{"compound": "Zn2TeSe", "space_group": "P-4m2", "system": "temperature: 300, bands: hse06, carriers: electrons, doping: 19", "method": "AMSET (r²SCAN's bands fitted to HSE06's, with spin-orbit coupling)", "Seebeck coefficient calculated with AMSET at room temperature and an electron concentration of 10¹⁹ cm⁻³ [μV K⁻¹]": -101, "maximum n-type power factor at room temperature (AMSET) [μW/(cm K²)]": 6.8, "(S²σ)_max along the best-performing axis (n-type, T = 300 K, AMSET) [μW/(cm K²)]": 7.1, "best-to-worst-axis S²σ ratio at room temperature from AMSET, at the electron concentration that maximizes the best-axis S²σ": 1.1, "ZT at optimal n-type doping (T = 300 K, assumed κL)": 0.17}